Calculated properties

compound & symmetry & case & method & remark & result \\
\hline
alpha-NaFeO2-type SrHfN2 & - & -1% isotropic strain within the (0001) plane & DFT-LDA & - & E_strain 3.505 meV atom⁻¹; ⟨σ_∥⟩ (tension positive) -4.141 GPa \\
AsP5 & Cm & C(P) defect, 2a site, fractional coordinates 0.6, 0, 0.7, growth limit where the defect forms most readily & r2SCAN+rVV10 with HSE06 band edges & - & defect formation energy at the valence band maximum (q = 0) 2.14 eV; defect formation energy at the valence band maximum (q = -1) 2.20 eV \\
2L-TaTcTe4 & - & - & r2SCAN+rVV10 & this method failed a lab check: work of separation & interlayer separation energy 0.353 J m-2 \\
teepleite (Na2[B(OH)4]Cl) & - & - & r²SCAN & - & dimensionless Fröhlich coupling strength for electrons 2.68; electron polaron stabilization energy 148 meV; electron polaron mass 0.85 m_0; Fröhlich coupling constant α for holes 9.07; average LO phonon energy 53 meV \\
AgRhS2 & R-3m & - & SevenNet-l3i5 (machine-learned potential) & - & formation energy from the elements -0.32 eV/atom \\
TaMo3 & P21/m & - & r²SCAN & - & imaginary part of the interband dielectric function at 3 eV 23; imaginary part of the interband dielectric function at 5 eV 21 \\
FeIn2TeSe3 & P1 & - & r2SCAN+rVV10 & - & hole eff. mass (3° from a) 1.6 m_0; m_h* at 22° from [111] 10 m_0; m_h* at 13° from [01−1] 40 m_0 \\
MgCd2Se2Te & Imm2 & - & r²SCAN & - & minimum optical phonon frequency ω_min at the Γ point (imaginary modes negative) 43.48 cm^-1; directionally averaged lattice thermal conductivity κ_L at 300 K 5.172 W/m-K; mean κ_lat of the monoisotopic crystal at T = 300 K 5.297 W/m-K \\
vanadium dioxide & P63/mmc & - & PBEsol+DMFT & - & largest long-lived d-shell local moment in the paramagnetic state 0.449 μB; maximum instantaneous local moment of a d shell 1.596 μB; ratio of the quasiparticle effective mass to the band mass 1.661 \\
SrMg2S3 & P-3m1 & H(i) defect & HSE & - & (+/-) defect level above the top of the valence band 2.10 eV; (+/-) defect level below the bottom of the conduction band 1.44 eV \\
K4NaCe3O8 & R-3m & - & r2SCAN+U & - & ħω_p 0.26 eV; r.m.s. Fermi speed 0.25 ×10⁵ m/s; product of electrical resistivity ρ and carrier mean free path λ 200 ×10⁻¹⁶ Ω m²; minimum unscreened plasma frequency 0.06 eV; maximum plasma frequency 0.31 eV; ρ_0λ along the best axis 137 ×10⁻¹⁶ Ω m² \\
Cu4Au4In & I4/m & - & r²SCAN & - & shear modulus 23.6 GPa; Young's modulus 66.6 GPa; ν 0.41; density ρ 13.7 g/cm^3; B 125 GPa; universal anisotropic index 2.4 \\
KPbBiBr6 & P-31c & - & r2SCAN+rVV10 & - & Bi–Br nearest-neighbor distance 2.87 Å; Pb–Br nearest-neighbor distance 3.02 Å; K–Br nearest-neighbor distance 3.24 Å \\
CuPtS2 & P2/m & - & r²SCAN & - & formation energy from the elements -0.36 eV/atom \\
Ta5Nb4Pt & - & film with its surfaces parallel to the (110) planes, parent-cubic {110} orientation, thickness of about 9 Å, with replacement of the outermost niobium by vanadium & GGA-PBEsol & - & work function Φ 4.62 eV \\
CsMgAcF6 & Imma & - & r²SCAN & - & ΔE_hull 77 meV atom⁻¹; atomisation energy per atom 5.15 eV/atom; density ρ 5.10 g/cm^3; ΔH_f (incl. SOC) -3.902 eV/atom \\